r2SCAN+rVV10 shifted to the HSE06 gap predicts that Ra₂BiAt in R3̄m has a calculated absorption onset relative to the band gap of 0.07 eV, a direct-transition absorption onset at α = 10 × 10⁴ cm⁻¹ of 1.79 eV, a direct-transition absorption coefficient α(589 nm) of 18 per μm and a theoretical maximum power conversion efficiency of a 0.5 μm thick solar cell from direct absorption of 30.6 %. r2SCAN+rVV10 shifted to the HSE06 gap predicts that Cs₁₁Tl₆Cl₂₉ in C2/m has a calculated absorption onset relative to the band gap of 0.40 eV, a direct-transition absorption onset at α = 10 × 10⁴ cm⁻¹ of 3.56 eV, a direct-transition absorption coefficient α(589 nm) of 0.00 per μm and a theoretical maximum power conversion efficiency of a 0.5 μm thick solar cell from direct absorption of 6.4 %. r2SCAN shifted to the HSE06 gap predicts that Na₂RhH₂F₈ in C2/m has a calculated absorption onset relative to the band gap of 0.08 eV, a direct-transition absorption onset at α = 10 × 10⁴ cm⁻¹ of 4.95 eV, a direct-transition absorption coefficient α(589 nm) of 0.00 per μm and a theoretical maximum power conversion efficiency of a 0.5 μm thick solar cell from direct absorption of 3.4 %. r2SCAN shifted to the HSE06 gap gives OsO(PO4) in C2/c a calculated absorption onset relative to the band gap of 0.08 eV, a direct-transition absorption onset at α = 10 × 10⁴ cm⁻¹ of 2.08 eV and a theoretical maximum power conversion efficiency of a 0.5 μm thick solar cell from direct absorption of 22.0 %. r2SCAN+rVV10 shifted to the HSE06 gap predicts that Rb₃Ac₃PuS₈ in R3̄m has a calculated absorption onset relative to the band gap of 0.17 eV, a direct-transition absorption onset at α = 10 × 10⁴ cm⁻¹ of 4.09 eV, a direct-transition absorption coefficient α(589 nm) of 0.073 per μm and a theoretical maximum power conversion efficiency of a 0.5 μm thick solar cell from direct absorption of 15.5 %. r2SCAN+U shifted to the HSE06 gap predicts that CoCrV₄O₁₂ in P1 has a calculated absorption onset relative to the band gap of 0.08 eV, a direct-transition absorption onset at α = 10 × 10⁴ cm⁻¹ of 3.72 eV, a direct-transition absorption coefficient α(589 nm) of 2.5 per μm and a theoretical maximum power conversion efficiency of a 0.5 μm thick solar cell from direct absorption of 26.5 %. r2SCAN shifted to the HSE06 gap gives Li₅Cu₃O₆ in P1 a calculated absorption onset relative to the band gap of 0.19 eV, a direct-transition absorption onset at α = 10 × 10⁴ cm⁻¹ of 2.02 eV and a theoretical maximum power conversion efficiency of a 0.5 μm thick solar cell from direct absorption of 19.5 %. r2SCAN shifted to the HSE06 gap+SOC predicts that AgBiSe₂ in Fdd2 has a calculated absorption onset relative to the band gap of 0.20 eV, a direct-transition absorption onset at α = 10 × 10⁴ cm⁻¹ of 0.61 eV, a direct-transition absorption coefficient α(589 nm) of 52 per μm and a theoretical maximum power conversion efficiency of a 0.5 μm thick solar cell from direct absorption of 2.4 %. r2SCAN shifted to the HSE06 gap predicts that AgFeS₂ in I4̄2d has a calculated absorption onset relative to the band gap of 0.24 eV, a direct-transition absorption onset at α = 10 × 10⁴ cm⁻¹ of 2.17 eV, a direct-transition absorption coefficient α(589 nm) of 0.00 per μm and a theoretical maximum power conversion efficiency of a 0.5 μm thick solar cell from direct absorption of 17.5 %. r2SCAN+rVV10 shifted to the HSE06 gap predicts that C₆H₄PbS₂ in P2₁/c has a calculated absorption onset relative to the band gap of 0.36 eV, a direct-transition absorption onset at α = 10 × 10⁴ cm⁻¹ of 3.12 eV, a direct-transition absorption coefficient α(589 nm) of 0.32 per μm and a theoretical maximum power conversion efficiency of a 0.5 μm thick solar cell from direct absorption of 15.1 %. r2SCAN+U shifted to the HSE06 gap predicts that MgFe₄(PO₄)₄ in Pm has a calculated absorption onset relative to the band gap of 1.56 eV, a direct-transition absorption onset at α = 10 × 10⁴ cm⁻¹ of 3.52 eV, a direct-transition absorption coefficient α(589 nm) of 0.00 per μm and a theoretical maximum power conversion efficiency of a 0.5 μm thick solar cell from direct absorption of 2.5 %. r2SCAN+U shifted to the HSE06 gap predicts that MnTi2O5 in C2/c has a calculated absorption onset relative to the band gap of 0.29 eV, a direct-transition absorption onset at α = 10 × 10⁴ cm⁻¹ of 3.10 eV, a direct-transition absorption coefficient α(589 nm) of 0.00 per μm and a theoretical maximum power conversion efficiency of a 0.5 μm thick solar cell from direct absorption of 7.1 %. r2SCAN+U shifted to the HSE06 gap gives Ba₃MgMo₂O₉ in C2 a calculated absorption onset relative to the band gap of 0.62 eV, a direct-transition absorption onset at α = 10 × 10⁴ cm⁻¹ of 1.92 eV, a direct-transition absorption coefficient α(589 nm) of 28 per μm and a theoretical maximum power conversion efficiency of a 0.5 μm thick solar cell from direct absorption of 13.8 %. r2SCAN+rVV10 shifted to the HSE06 gap gives La₂AuInSe₅ in Cmc2₁ a calculated absorption onset relative to the band gap of 0.34 eV, a direct-transition absorption onset at α = 10 × 10⁴ cm⁻¹ of 2.41 eV, a direct-transition absorption coefficient α(589 nm) of 2.1 per μm and a theoretical maximum power conversion efficiency of a 0.5 μm thick solar cell from direct absorption of 23.0 %. r2SCAN shifted to the HSE06 gap+SOC gives Na5TlSn3 in P21/c a calculated absorption onset relative to the band gap of 0.19 eV, a direct-transition absorption onset at α = 10 × 10⁴ cm⁻¹ of 1.08 eV, a direct-transition absorption coefficient α(589 nm) of 64 per μm and a theoretical maximum power conversion efficiency of a 0.5 μm thick solar cell from direct absorption of 11.7 %. r2SCAN+U shifted to the HSE06 gap gives BaFeRhO6 in P312 a calculated absorption onset relative to the band gap of 0.03 eV, a direct-transition absorption onset at α = 10 × 10⁴ cm⁻¹ of 1.96 eV, a direct-transition absorption coefficient α(589 nm) of 1.2 per μm and a theoretical maximum power conversion efficiency of a 0.5 μm thick solar cell from direct absorption of 25.3 %.